SCAN+rVV10 predicts that LaTi2GaC [P4/mmm, no. 123] has a volume of 18.8 Å³/atom.